Calculated properties

## tetragonal CrTeO6 (space group #99)
PET-OMAD-S (machine-learned potential) results
unit-cell volume: 108.4 Å³
number of atoms in the cell: 8

## chalcopyrite zinc tin antimonide
DFT (r2SCAN) results
unit-cell volume (16 atoms): 504.7 Å³
volume per atom: 31.54 Å³

## orthorhombic TiSnSr2O6 (space group #25)
DFT (r2SCAN) results
unit-cell volume: 127.2 Å³
number of atoms in the cell: 10

## orthorhombic Rb3SbO4 (space group #44)
hybrid DFT (HSE06) results
unit-cell volume: 400.0 Å³
number of formula units Z: 2

## orthorhombic antimony selenide
DFT (r2SCAN) results
unit-cell volume (Z = 4): 586.6 Å³
volume per atom: 29.33 Å³

## orthorhombic cesium hexafluoroiodate(V) (CsIF6) (space group #63)
DFT (PBE) results
unit-cell volume: 1202 Å³
number of atoms in the cell: 32
volume per atom: 37.55 Å³

## monoclinic GeSiO4 (space group #14)
PET-OMAD-S (machine-learned potential) results
unit-cell volume: 103.3 Å³
number of formula units Z: 2

## Ti3RhCo2 (space group P4/mmm)
DFT (PBEsol) results
unit-cell volume: 79.54 Å³
number of atoms in the cell: 6

## tetragonal Pt2KGe2 (space group #139)
DFT (PBE) results
unit-cell volume: 232.7 Å³
number of atoms in the cell: 10

## VNb3C2N2 (space group P4/mmm)
DFT (r2SCAN) results
unit-cell volume: 84.05 Å³
number of formula units Z: 1

## monoclinic CuKSbI6 (space group #5)
r²SCAN+U+rVV10 results
unit-cell volume: 738.7 Å³
number of formula units Z: 2
volume per atom: 41.04 Å³

## Nb4AsP3 (space group Cm)
DFT (PBE) results
unit-cell volume: 528.9 Å³
number of formula units Z: 4

## monoclinic Ga2Na2TeSe3 (space group #5)
SevenNet-0 (machine-learned potential) results
unit-cell volume: 462.8 Å³
number of formula units Z: 2
volume per atom: 28.93 Å³

## triclinic Mo3CuTe4 (space group #2)
DFT (r2SCAN) results
unit-cell volume: 377.0 Å³
number of formula units Z: 2

## PbSiC2 (space group P63mc)
r²SCAN+D3(BJ) results
unit-cell volume: 113.0 Å³
number of formula units Z: 2

## rhombohedral InSbGeTe4 (space group #160)
vdW-DF2 results
unit-cell volume (hexagonal axes, Z = 3): 758.7 Å³